First-principles data

monoclinic Fe3NiO6 (Pc) by r²SCAN+U => density 5.40 g/cm³
monoclinic Sn4Mo3Y2 (P2_1/c) by DFT (r2SCAN) => net magnetic moment 0.0 μB/atom